First-principles data

C8H10FeN4O6S2 (P-1) by r2SCAN+rVV10 -> net moment 4.00 μB/formula unit
Ti4Au3Zn2 (C2/m) by r²SCAN -> net moment 0.00 μB per formula unit
Ni9N (R3) by r²SCAN (remark: the magnetic order is undecided) -> net moment per formula unit 3.29 μB
Y4Cu2O9 (P-421c) by r2SCAN+U -> magnetic moment per formula unit 0.00 μB
Cs2NpBr4Cl2 (C2/m) by r2SCAN+U -> magnetic moment 0.00 μB per formula unit
SrCrO2 (P4/mmm) by HSE -> net moment 0.00 μB/formula unit
Hg2Ge2As3P (C2) by HSE -> total spin moment 0.00 μB/formula unit
LiPt2In (Fm-3m) by r²SCAN -> magnetic moment 0.00 μB per formula unit
BaSF (C2/m) by r2SCAN+rVV10 -> magnetic moment per formula unit 0.00 μB
K2SiB6P (R-3m) by r2SCAN+rVV10 -> magnetic moment 0.00 μB/formula unit
Mn2Sn3O8 (P63mc) by HSE -> total magnetic moment 0.00 μB/formula unit
Cu5TeS4 (Pm) by r²SCAN -> net moment per formula unit 0.00 μB
InGe3SbTe5 (R3m) by r2SCAN+rVV10 -> net moment 0.00 μB per formula unit
RuNiCu2 (P4/mmm) by DFT-LDA (remark: another spin order may be lower) -> total magnetic moment 1.44 μB per formula unit
C11H16Cl2CuN4 (P-1) by r2SCAN+rVV10 -> net magnetic moment 0.00 μB/formula unit
La8PdTa6TeO32 (P1) by r2SCANh -> total spin moment 0.00 μB per formula unit